We ran r2SCAN on CaAu₈Al₂ in C2/m and found that its ρ × λ (worst axis) is 26.8 ×10⁻¹⁶ Ω m². We ran r2SCAN+SOC on free carriers (electrons) in molybdomenite (PbSeO₃) and found that its Seebeck coefficient α for a doping density of 1e+18/cm³ at room temperature is -458 uV/K, its Seebeck coefficient α for a doping density of 1e+19/cm³ at room temperature is -264 uV/K, its Seebeck coefficient α for a doping density of 1e+20/cm³ at room temperature is -100 uV/K and its Seebeck coefficient α for a doping density of 1e+21/cm³ at room temperature is -38 uV/K. When R3̄m NaN₃(011̄2) with an I4₁/amd Sn(101) overlayer is calculated with r2SCAN+rVV10 with HSE06 band edges (remark: this method failed a lab check: a barrier's change between two metals on one substrate), the barrier height ΦBn is 2.92 eV and the barrier height ΦBp is 2.31 eV. We ran r2SCAN+U+rVV10 on Cs2CuCdCl6 in I4/mmm and found that its ΔEf is -1.59 eV/atom.